Calculated properties

[DFT-r2SCAN] hexagonal Al2Pt4ScY (space group P-6m2, No. 187): average volume of yttrium atoms by Bader partitioning = 14.1 Å3, average volume of scandium atoms by Bader partitioning = 10.4 Å3, average volume of platinum atoms by Bader partitioning = 26.0 Å3, average volume of aluminum atoms by Bader partitioning = 6.9 Å3